DFT results

With r²SCAN, we obtain for tetragonal NiCu5Zn4 [P4/mmm, no. 123] a hull distance of 55 meV/atom, a crystal binding energy relative to isolated atoms of 3.07 eV/atom, an electronic density of states at the Fermi level N(EF) of 0.31 per eV per atom, a band value of the electronic specific heat coefficient of 7.3 mJ/(mol K²) and a ρ_calc of 8.75 g/cm^3.
With r²SCAN, we obtain for monoclinic VMo4Al [C2/m, no. 12] a hull distance of 103 meV/atom, a crystal binding energy relative to isolated atoms of 5.25 eV/atom, an electronic density of states at the Fermi level N(EF) of 0.68 per eV per atom, a band value of the electronic specific heat coefficient of 9.54 mJ/(mol K²) and a ρ_calc of 8.48 g/cm^3.
With r²SCAN, we obtain for NdRh3B [Pm-3m] a hull distance of 0.0 meV/atom, an electronic density of states at the Fermi level N(EF) of 0.55 per eV per atom, a band value of the electronic specific heat coefficient of 6.45 mJ/(mol K²), a ρ_calc of 10.18 g/cm^3 and a total magnetic moment without the 4f contribution of 0.62 μB per formula unit.
Calculations on Y6SnGe2Te3 [C2/m] with r2SCAN+rVV10 yield a hull distance of 12 meV/atom, a crystal binding energy relative to isolated atoms of 5.14 eV/atom, an electronic density of states at the Fermi level N(EF) of 0.13 per eV per atom, a band value of the electronic specific heat coefficient of 3.7 mJ/(mol K²), a ρ_calc of 5.78 g/cm^3 and a formation energy with SOC of -1.374 eV/atom.